r2SCAN + spin-orbit coupling gives electron carriers in InAlTeO₆ (P3̄1c) a 600 K Seebeck coefficient when doped to 1e+18 carriers per cubic centimeter of -432 uV/K, a 600 K Seebeck coefficient when doped to 1e+19 carriers per cubic centimeter of -239 uV/K and a 600 K Seebeck coefficient when doped to 1e+20 carriers per cubic centimeter of -84 uV/K.
HSE06 predicts that Mn₂V₃Sb(PO₄)₆ (P1) has a theoretical E_g of 3.2 eV.
r2SCAN predicts that InGa₅BN₇ (R3m) (remark: without LO-TO splitting) has a highest optical phonon frequency at Γ of 1129 1/cm.
HSE12s predicts that a neutral gallium-on-indium antisite (GaIn) (site 2 of 2) in In₃GaN₄ (R3̄m) (32-site supercell) has a theoretical largest spacing between adjacent energy levels near the Fermi level of 1.191 eV and a theoretical E_LUMO − E_HOMO of 1.191 eV.
GFN1-xTB (tight binding) gives B3N2P (Fmm2) a theoretical E_g of 0.4 eV.
r2SCAN gives Ba₂Sr (Immm) a real part ε_1 of the complex permittivity for 633 nm light of -5.7 and an imaginary dielectric function ε_2(633 nm) of 8.5.
r2SCAN gives GaAlSe₂ (I4/mcm) a mass per unit volume of 4.43 g cm⁻³.
r2SCAN+rVV10 predicts that Ba₂PaSb₃ (C2/m) has an energy above hull (E_hull) of 0.0 meV/atom, an E_coh per atom of 4.35 eV per atom, a mass per unit volume of 6.37 g cm⁻³ and a formation energy per atom including spin-orbit coupling of -1.089 eV per atom.
r2SCAN gives Sc₂RhAs₂ (P6₃/mmc) an average Bader charge of Sc of 1.62 e, an average Bader charge of Rh of -0.87 e and an average Bader charge of As of -1.19 e.
r2SCAN+rVV10 shifted to the HSE06 gap gives RbNa₂Tl₃Cl₆ (C2/m) a refractive index at 589 nm for light polarized at 48° to a of 1.89, a n (E ∥ b, λ = 589 nm) of 1.90 and a RI at 589 nm (34° from the c axis) of 1.92.
r2SCAN+U predicts that MgMnGe2O6 (C2/c) has a second-order elastic constant C11 of 211 GPa, a second-order elastic constant C12 of 80.4 GPa, a second-order elastic constant C13 of 78.5 GPa, a second-order elastic constant C22 of 183 GPa, a second-order elastic constant C23 of 93.4 GPa and a second-order elastic constant C33 of 250 GPa.
r2SCAN predicts that InTaF₃ (P1) has an energy relative to the most stable decomposition products of 42 meV/atom and an E_coh per atom of 5.06 eV per atom.
r2SCAN predicts that YZrTiNi9 (R3m) (+2% biaxial strain in the (0001) plane) has a mean atomic volume of 13 Å³/atom.
HSEsol predicts that Co3Ga2B2 (Cmmm) (on the lattice of Co3Al2B2) has a DOS within ~0.2 eV of E_F of 0.349 states/eV per atom.
r2SCAN predicts that Ni₄Pt (Imma) has a mean atomic volume of 12 Å³/atom.
r2SCAN+rVV10 gives NaCl-type NaBr an average volume of sodium atoms by Bader partitioning of 9.5 Å3 and an average volume of bromine atoms by Bader partitioning of 41.8 Å3.